Simulation summary

## SnIn(11-20) (P-6m2), 14.6 Å film
GGA-PBEsol results
DOS within ~0.2 eV of E_F: 0.538 states/eV per atom

## IrRhFeMg (F-43m)
r²SCAN results
intensity reflection coefficient at 450 nm: 60 %
intensity reflection coefficient at 550 nm: 60 %
intensity reflection coefficient at 633 nm: 61 %
intensity reflection coefficient at 650 nm: 61 %

## In4ZnRh5 (P4/mmm)
r²SCAN results
volume: 16 Å³ per atom

## Sn5Ge10Pb (P3m1), +2% biaxial strain in the (0001) plane
r²SCAN results
volume: 29 Å³ per atom

## MgRb2Br4 (I4/mmm)
r²SCAN+rVV10 results
average QTAIM charge of Rb: 0.86 e
average QTAIM charge of Mg: 1.72 e
average QTAIM charge of Br: -0.86 e

## YCaO2Cl(010) (C2/m), 7.9 Å film
TM results
remark: doubtful: it includes the strain energy of another functional's geometry
surface energy γ: 0.9 J m⁻²

## CaAu3Zn3 (P63/m), (0001) surface, 10.5 Å film
HSEsol results
remark: doubtful: it includes the strain energy of another functional's geometry
surface energy γ: 0.9 J m⁻²

## ordered Mg0.2Cd0.8Te0.6S0.4 (Cm)
GGA-PBEsol results
remark: doubtful
average electronic part of the relative permittivity: 7.385
zero-frequency electronic refractive index (directional average): 2.717

## IrCo3U2P4 (P-4m2)
r²SCAN results
D(E_F) with spin-orbit interaction: 0.55 per eV per atom

## cubic V3Sn(110)/hexagonal WC(11-20) interface
r²SCAN+rVV10 results
work of separation: 6.26 J m⁻²
shortest interatomic distance across the interface: 1.92 Å
contact potential difference: -0.824 eV

## MnPmO3 (Pnma)
r²SCAN+U results
EFG tensor eigenvalue V_zz for Mn: -0.77 ×10²¹ V/m²
quadrupole asymmetry parameter for manganese: 0.23
absolute value of the nuclear quadrupole coupling constant of manganese: 6.15 MHz
position of the highest-frequency peak in the manganese NQR spectrum: 1.83 MHz

## VAlMg30O32 (P4/mmm)
HSE results
calculated bandgap energy: 0.7 eV

## BaGdCuTe3 (Cmcm)
r²SCAN+rVV10 results
mean onsite force constant of the barium atoms: 55 N/m
mean onsite force constant of the gadolinium atoms: 102 N/m
mean onsite force constant of the copper atoms: 43 N/m
mean onsite force constant of the tellurium atoms: 89 N/m

## GaZrCu2 (P6_3/mmc)
r²SCAN results
ΔH_f: -0.4 eV atom⁻¹

## Pt4Fe5 (I4/mmm)
r²SCAN results
ΔH_f: -0.2 eV atom⁻¹

## Mn2FeF6 (P42/mnm), at 300 K
r²SCAN+U results
κ_lat: 5.8 W/mK
isotopically pure lattice thermal conductivity: 5.8 W/mK
lattice thermal conductivity at a grain size of 100 nm: 4.8 W/mK
lattice heat diffusivity: 2.1 mm²/s
C_V per unit volume: 2.82 MJ/(m³ K)
heat-capacity-weighted phonon–phonon linewidth in per cent of frequency: 3.5

## Pt3NiB2 (Pm)
r²SCAN results
elastic constant C44: 63.3 GPa
elastic constant C55: 122 GPa
elastic constant C66: 74.2 GPa
elastic constant C15: -5.4 GPa
elastic constant C25: -3.5 GPa
elastic constant C35: -20.9 GPa

## SrNiCuSi (P-6m2)
r²SCAN results
interband ε_2 at 0.5 eV: 37
interband ε_2 at 0.75 eV: 26
interband ε_2 at 1 eV: 14
interband ε_2 at 1.25 eV: 10
interband ε_2 at 1.5 eV: 12
interband ε_2 at 2 eV: 8.1

## chalcopyrite-ordered GaSb0.5As0.5, As on the Sb site, in the growth that favours it most
r²SCAN+rVV10 with HSE06 band edges results
E_form at the VBM (q = 0): 0.03 eV

## Bi4Ti3Ba (Fmmm)
r²SCAN+rVV10 results
interband ε_2 at 3 eV: 13
interband ε_2 at 5 eV: 9.9

## Rb6BrCl2F3 (C2/m)
r²SCAN+rVV10 results
EFG tensor eigenvalue V_zz for Br: 3.65 ×10²¹ V/m²
quadrupole asymmetry parameter for bromine: 0.19
absolute value of the nuclear quadrupole coupling constant of bromine: 27.3 MHz
position of the highest-frequency peak in the bromine NQR spectrum: 13.7 MHz
EFG tensor eigenvalue V_zz for Cl: 1.60 ×10²¹ V/m²
quadrupole asymmetry parameter for chlorine: 0.09

## GaNiMg4 (C2/c)
r²SCAN results
orbital-resolved DOS at E_F for Ni 3d (eV⁻¹ per Ni atom): 0.39
orbital-resolved DOS at E_F for Ga 4s (eV⁻¹ per Ga atom): 0.054
orbital-resolved DOS at E_F for Ga 4p (eV⁻¹ per Ga atom): 0.62

## Ir2Ca3Si3 (Pnma)
r²SCAN results
worst-axis ρ_0λ: 50.6 ×10⁻¹⁶ Ω m²

## NpCu2Sb2O4Se2 (C2/m)
r²SCAN results
ΔH_f: -1.5 eV atom⁻¹

## monoclinic zirconium oxide, complex formed by a Nb dopant on a Zr site and a Mg dopant on a Zr site
HSE results
remark: shallow levels aren't counted
lowest stable charge state q_min: -3 e

## β-erbium pyrosilicate, positive charge carriers (holes)
HSE results
thermopower at 900 K for a doping level of 1e+18 cm⁻³: 843 μV K⁻¹
thermopower at 900 K for a doping level of 1e+19 cm⁻³: 645 μV K⁻¹
thermopower at 900 K for a doping level of 1e+20 cm⁻³: 447 μV K⁻¹
thermopower at 900 K for a doping level of 1e+21 cm⁻³: 252 μV K⁻¹

## BiLaZn2O6 (R-3)
MACE-MPA-0+D3(BJ) (machine-learned potential) results
volume: 14 Å³ per atom

## IrCoV6 (Pm-3)
r²SCAN results
elastic constant C11: 449 GPa
elastic constant C12: 125 GPa
elastic constant C44: 102 GPa

## half-Heusler MgPdSb (F-43m), (110) surface
r²SCAN results
work function: 4.5 eV

## Pd13La3B2 (P6/mmm)
r²SCAN results
worst-axis ρ_0λ: 26.1 ×10⁻¹⁶ Ω m²

## rutile TiO2 (P42/mnm), Al on Ti's site next to F on O's site
HSE results
remark: sensitive to the host's soft mode
magnetic moment (q = +1): 1 μB
magnetic moment (q = 0): 0 μB
magnetic moment (q = -1): 1 μB

## Mo4Ta5 (I4/mmm)
r²SCAN results
modulus of rigidity: 83.0 GPa
Young modulus: 223 GPa
negative ratio of transverse to axial strain: 0.34
mass density: 14.1 g/cm3
bulk modulus B: 233 GPa
universal anisotropy: 0.33